Calculated properties

ordered Rb0.5K0.5MgF3 (space group #225); HSE03 (remark: doubtful: it includes the strain energy of another functional's geometry); energy relative to the composition-weighted average of KMgF3 and RbMgF3 in their Pm-3m forms 2.295 meV per atom
3C-SiC (space group #216), -1% uniaxial strain along [001]; DFT (LDA); hole effective mass (harmonic mean over directions) 0.505 m₀; strain-induced change in total energy 1.036 meV per atom; longitudinal stress in uniaxial tension (+) or compression (−) -3.250 GPa; vs measured: unstrained SiC (3C, F-43m): hole mass = 0.45 m_e